Calculated properties

Zn2OSe in I-42d by DFT-r2SCAN (remark: signs depend on the cell's orientation) => piezoelectric strain coefficient (d14) -6.0 pC/N, piezoelectric strain coefficient (d36) -6.3 pC/N
C$_6$H$_8$P$_2$O$_4$S in P2$_1$/m by rVV10 => energy of formation -0.35 eV per atom
Co3SnGe2 in P6/mmm by PBEsol + spin-orbit coupling => highest phonon energy 44 meV
MgZnSe2 in P-4m2, interstitial Se by r2SCAN+rVV10 with HSE06 band edges (remark: further charges may be stable) => zero phonon line (electron capture at charge +1) 2.64 eV, relaxation energy (electron capture at charge +1) 0.26 eV, mean phonon energy (electron capture at charge +1) 28 meV, lower bound on the Huang Rhys factor (electron capture at charge +1) 9.4, classical barrier to nonradiative capture (electron capture at charge +1) 5.42 eV, emission peak if radiative (electron capture at charge +1) 2.38 eV
NaAlNb(PO$_4$)$_3$ in R3c by DFT-r2SCAN => quadrupole coupling size (Al) 0.223 MHz, highest NQR line (Al) 0.067 MHz, field gradient Vzz (Nb) 0.63 ×10²¹ V/m², field gradient's asymmetry (Nb) 0.00, quadrupole coupling size (Nb) 4.89 MHz, highest NQR line (Nb) 0.814 MHz
BaZn$_2$GaAl in I4mm by DFT-r2SCAN => quadrupole coupling size (Zn) 6.28 MHz, highest NQR line (Zn) 1.88 MHz, field gradient Vzz (Ga) 1.27 ×10²¹ V/m², field gradient's asymmetry (Ga) 0.00, quadrupole coupling size (Ga) 5.27 MHz, highest NQR line (Ga) 2.64 MHz
kesterite Ag$_2$ZnSnTe$_4$ by r2SCAN+SOC => energy of formation -0.27 eV per atom
SrPt$_2$Sn$_2$ in P4/nmm by DFT-r2SCAN => states at the Fermi level per eV per atom of its element (Sr 4d) 0.39, states at the Fermi level per eV per atom of its element (Pt 5d) 0.26, states at the Fermi level per eV per atom of its element (Sn 5s) 0.045, states at the Fermi level per eV per atom of its element (Sn 5p) 0.43
Hg$_2$SSe(1 1 0) slab in I$\bar{4}$2d, 8.5 Å thick film by PBEsol+D3(BJ) => surface ionization energy 5.45 eV
Sr2MnPaO6 in I4/mmm by r2SCAN+U => electrons per atom (filled shells, Mn 3d) 4.9, band centre from the valence band top (filled shells, Mn 3d) -4.08 eV, electrons per atom (filled shells, Pa 6d) 1.8, band centre from the valence band top (filled shells, Pa 6d) -4.63 eV, electrons per atom (filled shells, Pa 5f) 1.6, band centre from the valence band top (filled shells, Pa 5f) -3.35 eV
Sr3Ga3Si2 in Cmcm by DFT-r2SCAN => wavelength (dip in reflectance) 740 nm, reflectance (dip in reflectance) 43 %
HgZn2Se3 in Cc by DFT-r2SCAN => density 6.35 g/cm³, energy above competing phases 11 meV/atom, cohesive energy 2.48 eV/atom
RbZn$_4$(BO$_3$)$_3$(1 0 1) slab in P2/c, 2 O termination above Zn and B, from the bulk band edges by DFT-HSE06 => surface electron affinity 2.82 eV
CaIrGe$_3$ in I4mm by PBEsol + spin-orbit coupling => superconducting temperature at other mu star (0.10) 1.2 K, superconducting temperature at other mu star (0.16) 0.31 K
ThRhBi in F$\bar{4}$3m by r2SCAN+rVV10 => energy above hull 0.0 meV/atom, cohesive energy 5.87 eV/atom, density 11.68 g/cm³, formation energy with spin-orbit coupling -0.936 eV/atom
InB$_3$N$_4$ in Cm, +1% isotropic strain within the (001) plane by DFT-PBEsol => volume 8.7 Å³ per atom
MnCo$_2$Al$_3$ in P4/mmm by DFT-r2SCAN => bulk modulus 130 GPa
F$\bar{4}$3m InP(110)/Pm$\bar{3}$m KTaO$_3$(110) interface by r2SCAN+rVV10 => work of separation 0.93 J/m², shortest distance across 2.25 Å, interface dipole 1.25 eV
C$_7$H$_5$N$_3$O$_6$ in P$\bar{1}$ by r2SCAN+rVV10 => distance to the next valence band 0.00 eV
Mg$_3$ZnIn$_8$S$_{16}$ in Pm by r2SCAN+rVV10 => energy of formation -0.99 eV per atom
BaAgBiSe$_3$ in Cmcm by DFT-HSE06 => calculated least direct gap 1.98 eV
Sn7GeAs8Se8 in P2, at 1 GPa by r2SCAN+D3(BJ) => lowest optical phonon at the zone centre (negative if imaginary) 23.74 cm⁻¹
La2GaSn in Amm2 by DFT-r2SCAN => shear modulus 35.2 GPa, Young's modulus 87.7 GPa, Poisson ratio 0.24, density 6.38 g/cm³, hydrostatic bulk modulus 57.2 GPa, universal anisotropy index 0.51
CuF3 in P6322, at 300 K by DFT-r2SCAN => lattice thermal conductivity within one 100 nm grain (a) 7.8 W/(m K), lattice thermal conductivity within one 100 nm grain (b) 7.8 W/(m K), lattice thermal conductivity within one 100 nm grain (c) 15 W/(m K)